DFT results

Within DD-RSH-CAM, the In self-interstitial (Inᵢ) in In₆WO₁₂ (indium tungsten oxide) (space group R-3) (remark: further charges may be stable) is found to have a ZPL energy for hole capture by the +2 charge state of 3.87 eV, a relaxation energy for hole capture in charge state +2 of 1.09 eV, an avg. phonon energy (h⁺ capture at q = +2) of 75 meV, a lower limit of the Huang-Rhys parameter for hole capture at q = +2 of 14.5, a classical barrier for nonradiative hole capture in charge state +2 of 1.79 eV and a peak photon energy emitted if hole capture by the +2 charge state is radiative of 2.79 eV.
Within r2SCAN+U, sarcopside-type nickel phosphate(102) surface is found to have a specific surface energy of 0.70 J m⁻².
magnesium thioaluminate (space group R-3m) was studied in r2SCAN+rVV10, where its max. phonon frequency equals 597 cm^-1, its first moment of the normalized phonon density of states equals 275 cm^-1, its θ_D (from mean phonon frequency) equals 527 K, its largest phonon band gap equals 44 cm^-1, its vibrational zero-point energy equals 51.1 meV per atom and its heat capacity per unit mass at constant volume and 298 K equals 0.718 kJ/(kg K).
Within r2SCAN+rVV10, LaAgSeS (space group R-3m) is found to have a 4d-projected electron count per Ag site in the occupied bands of 9.9, a VBM-referenced center of mass of the occupied Ag 4d partial DOS of -3.23 eV, a 5d-projected electron count per La site in the occupied bands of 1.8, a 4f-projected electron count per La site in the occupied bands of 0.2, a VBM-referenced center of mass of the occupied La 4f partial DOS of -1.32 eV and a 4p-projected electron count per Se site in the occupied bands of 4.9.